Electrons in Zr2ON2 (P1) was studied in HSE06 + spin-orbit coupling, where its Seebeck coefficient at 600 K and a carrier concentration of 1e+18 cm⁻³ equals -533 uV/K, its Seebeck coefficient at 600 K and a carrier concentration of 1e+19 cm⁻³ equals -336 uV/K, its Seebeck coefficient at 600 K and a carrier concentration of 1e+20 cm⁻³ equals -155 uV/K and its Seebeck coefficient at 600 K and a carrier concentration of 1e+21 cm⁻³ equals -35 uV/K.

Within PBEsol+DMFT, the neutral B_i defect in MnLaSiN (P4/nmm) (calculated in a cell of 32 atoms) is found to have a maximum long-time d-shell magnetic moment in the paramagnetic phase of 1.954 μ_B and an instantaneous d-shell moment (maximum over sites) of 2.603 μ_B.